Formula & Space group & Method & Result \\
\hline
Y2Ru3Si & P63/mmc & DFT-r2SCAN & crystal density 8.09 g/cm^3; energy above the convex hull of competing phases 81 meV atom⁻¹; cohesion energy 5.82 eV/atom; electronic density of states at the Fermi level N(E_F) 0.62 per eV per atom \\
ScPd2Al & P63/mmc & DFT-r2SCAN & V/N 17.0 Å³ per atom \\